formula; symmetry; method; result
CoNi2InB; P4/mmm, #123; r²SCAN; "energy above hull 107 meV/atom; cohesive energy 4.65 eV/atom; states at Fermi level 0.42 per eV per atom; unenhanced Sommerfeld coefficient 4.90 mJ/(mol K²); density 8.62 g/cm³"
InSbTe3; P21/m, #11; r²SCAN+rVV10; "energy above hull 13 meV/atom; cohesive energy 2.85 eV/atom; states at Fermi level 0.08 per eV per atom; unenhanced Sommerfeld coefficient 1.00 mJ/(mol K²); density 6.36 g/cm³; formation energy with spin-orbit coupling -0.255 eV/atom"